the Bethe-Salpeter equation (on r2SCAN's bands) predicts that CsGeSe2 (C2/m, monoclinic) has a lowest singlet exciton binding energy from the Bethe–Salpeter equation of 0.653 eV, a first bright exciton energy above S1 of 0.000 meV, an E(first non-dark singlet) − E(S1) of 0.000 meV, a first bright exciton's total oscillator strength of 0.44 per nm³, a f_osc (first bright exciton, optimal polarization) of 1.3 per nm³ and a singlet–triplet energy gap ΔEST of 163.1 meV.
the Bethe-Salpeter equation (on r2SCAN's bands) gives Ba2RuC18H18Cl6 (P-1, triclinic) a lowest singlet exciton binding energy from the Bethe–Salpeter equation of 2.340 eV, a singlet–triplet energy gap ΔEST of 493.7 meV and an E(first non-dark singlet) − E(S1) of 1734 meV.
the Bethe-Salpeter equation (on r2SCAN's bands) gives K9Na3HgBe5F24 (R3, rhombohedral) (gap: G0W0) a lowest singlet exciton binding energy from the Bethe–Salpeter equation of 3.568 eV, a first bright exciton's total oscillator strength of 0.13 per nm³, a f_osc (first bright exciton, optimal polarization) of 0.2 per nm³ and a singlet–triplet energy gap ΔEST of 903.3 meV.